r2SCAN run on BaRu₂As₂ (barium ruthenium arsenide) (Fddd) finished: magnetic moment = 0.00 μB per formula unit
r2SCAN+U run on alpha-FeF₃ finished: magnetic moment per formula unit = 0.00 μB
HSE06 run on Cu₂MnI₄ (copper manganese iodide) (I4̄2m) finished: magnetic moment per formula unit = 0.00 μB
r2SCAN run on MgBe₅P₄ (magnesium beryllium phosphide) (P2/m) finished: total spin moment = 0.00 μB per formula unit
r2SCAN run on intermetallic Zr₃Fe (Immm) finished: magnetic moment = 0.00 μB/formula unit
r2SCAN run on Y2Cu3Ga (Fmmm) finished: total spin moment per formula unit = 0.00 μB
r2SCAN run on NiAuS₂ (nickel gold sulfide) (R3̄m) finished: net moment = 0.00 μB/formula unit
r2SCAN run on intermetallic CrAg (C2/m) finished: net magnetic moment = 0.00 μB/formula unit